* Cu2Nb8O21 (C2/m): DFT-r2SCAN Raman shift of the strongest line 559 1/cm, Raman peak area percent (strongest line) 22, differential Raman cross section per unit volume of the strongest line 8000 ×10⁻⁹ per cm per sr, summed Raman efficiency ΣS_i (all peaks) 37000 ×10⁻⁹ per cm per sr, ⟨ε∞⟩ 7.41
* epsilon-NiIn (P6/mmm): DFT-r2SCAN Raman shift of the strongest line 144 1/cm
* Ca3SbAs (Pmmn): r2SCAN+rVV10 and r2SCAN Raman shift of the strongest line 142 1/cm, Raman peak area percent (strongest line) 20, differential Raman cross section per unit volume of the strongest line 970 ×10⁻⁹ per cm per sr, summed Raman efficiency ΣS_i (all peaks) 4700 ×10⁻⁹ per cm per sr, ⟨ε∞⟩ 8.39
* Na3ReO5 (P3_121): DFT-r2SCAN Raman shift of the strongest line 893 1/cm, Raman peak area percent (strongest line) 35, differential Raman cross section per unit volume of the strongest line 210 ×10⁻⁹ per cm per sr, summed Raman efficiency ΣS_i (all peaks) 600 ×10⁻⁹ per cm per sr, ⟨ε∞⟩ 3.00